First-principles data

Calculations on Y2Hf2N3 (C2/m, no. 12) with r²SCAN yield a shear modulus of elasticity of 114 GPa and a Young's modulus of 278 GPa. With HSE06, we obtain for Pb4MgS5 (I4, no. 79) a heat of formation of -0.7 eV/atom.